According to r²SCAN, HfMoFe5Al3 [C2/m] has a volume of the unit cell of 537.6 Å³, a number of formula units Z of 4 and a volume per atom of 13.44 Å³.
According to r²SCAN, GaVTiN [P-3m1] has a volume of the unit cell (8 atoms) of 97.60 Å³ and a volume per atom of 12.20 Å³.
At the r²SCAN+rVV10 level, Pa<sub>2</sub>TlLi<sub>3</sub>Se<sub>6</sub> [C2/m] shows a volume of the unit cell (24 atoms) of 619.0 Å³.
At the HISS level, NiPdHf<sub>2</sub>Si<sub>2</sub> [R3m] shows a volume of the unit cell (hexagonal axes, Z = 3) of 305.9 Å³ and a volume per atom of 16.99 Å³.
According to HSE, Al<sub>2</sub>IrCoBe<sub>8</sub> [P-4m2] has a volume of the unit cell of 216.4 Å³, a number of atoms in the cell of 24 and a volume per atom of 9.017 Å³.
According to revPBE, NaBiO2 [C2/c] has a volume of the unit cell (Z = 4) of 263.8 Å³.
At the RPBE level, L12 PtFe<sub>3</sub> [Pm-3m] shows a volume of the unit cell of 54.09 Å³, a number of atoms in the cell of 4 and a volume per atom of 13.52 Å³.
According to r²SCAN+U, Ge<sub>2</sub>MoO<sub>6</sub> [P4<sub>2</sub>/mnm] has a volume of the unit cell of 180.9 Å³ and a number of atoms in the cell of 18.
According to r²SCAN, LiOsGe4 [I4/mcm] has a volume of the unit cell (24 atoms) of 381.6 Å³.
At the r²SCAN-L level, CaCuBi [F-43m] shows a volume of the unit cell of 295.4 Å³ and a number of formula units Z of 4.
At the LDA level, CdFeCs<sub>2</sub>C<sub>6</sub>N<sub>6</sub> [Fm-3m] shows a volume of the unit cell (64 atoms) of 1170 Å³ and a volume per atom of 18.29 Å³.
According to r²SCAN, Ta<sub>2</sub>ZrHfO<sub>9</sub> [Pm] has a volume of the unit cell (26 atoms) of 363.7 Å³.